Simulation summary

compound, symmetry, method, remark, result
intermetallic V2Ru, No. 139, PET-OMAD-S (machine-learned potential), -, volume of the conventional unit cell (6 atoms) 77.75 Å³
iron palladium telluride (FePd2Te2), No. 72, r²SCAN, -, volume of the conventional unit cell 440.0 Å³; number of formula units Z 4
BaO6Cl2, No. 43, GGA-PBEsol, -, unit cell volume 1209 Å³; number of atoms in the cell 72; volume per atom 16.79 Å³
Sb2S3, No. 62, PBE+D3(BJ), -, volume of the conventional unit cell (Z = 4) 468.2 Å³; volume per atom 23.41 Å³
magnesium zinc oxide (MgZn3O4), No. 156, rigid-ion Morse (force field), -, unit cell volume 93.88 Å³; number of formula units Z 1
Rb2P5N, No. 69, LDA, -, cell volume (32 atoms) 901.3 Å³
intermetallic Mg2IrCu3, No. 166, HSE, -, volume of the unit cell (hexagonal axes) 265.9 Å³; number of atoms in the cell 18; volume per atom 14.77 Å³
intermetallic CaYAg2Ga4, No. 38, GGA-PBEsol, -, unit cell volume (Z = 2) 304.5 Å³
intermetallic Ti2RuNi2Al5, No. 123, r2SCAN+rVV10, -, cell volume V (Z = 1) 137.8 Å³; volume per atom 13.78 Å³
NpP2, P4/nmm, GGA-PBEsol, -, unit cell volume 104.4 Å³; number of atoms in the cell 6
hafnium lead oxide (HfPbO4), No. 109, HSE, -, cell volume V 314.1 Å³; number of atoms in the cell 24
MnP-type ZrTe, No. 62, GGA-PBE, -, volume of the conventional unit cell (Z = 4) 198.4 Å³
intermetallic HfCo2Ni2Ga3, No. 115, TM, -, cell volume V 100.4 Å³; number of formula units Z 1; volume per atom 12.55 Å³
NiPdO3, R-3, r2SCAN+U, -, "unit cell volume (hexagonal axes, Z = 6) 309.3 Å³"
Ruddlesden-Popper Sr3Mo2O7, -, PET-OMAD-S (machine-learned potential), -, cell volume (24 atoms) 316.7 Å³
strontium bismuth iodide (Sr2BiI), No. 123, PET-OMat-S (machine-learned potential), -, unit cell volume 160.9 Å³; number of atoms in the cell 4; volume per atom 40.22 Å³
cesium copper telluride (CsCuTe), No. 63, r²SCAN, -, unit-cell volume 492.7 Å³; number of atoms in the cell 12
RbCuTe3, P21/c, r²SCAN, -, unit cell volume (20 atoms) 713.6 Å³
MgLi2SiS4, I-42m, GGA-PBEsol, -, volume of the conventional unit cell 315.4 Å³; number of formula units Z 2
CaLaAlGeO6, No. 7, r²SCAN, -, unit cell volume 214.0 Å³; number of atoms in the cell 20
intermetallic Sc3Au2Al2Zn2, No. 8, GGA-PBEsol, -, cell volume V (Z = 2) 315.7 Å³; volume per atom 17.54 Å³
Fe4RhPd2Ni, P4/mmm, AM05, -, conventional cell volume 99.46 Å³; number of formula units Z 1; volume per atom 12.43 Å³
SrBeSi2As4, I-4, PBEsol+D3, doubtful: it relaxed to a cell whose proportions differ from the given one's by over 8%, unit cell volume 341.6 Å³; number of formula units Z 2
intermetallic Y3Cu4, No. 71, r²SCAN, -, unit cell volume (Z = 2) 283.6 Å³